{"compound": "m-hafnium(IV) oxide", "system": "(Y_Hf + Sr_Hf) complex", "method": "HSE", "remark": "shallow levels aren't counted", "lowest charge at which the defect is stable [e]": -3}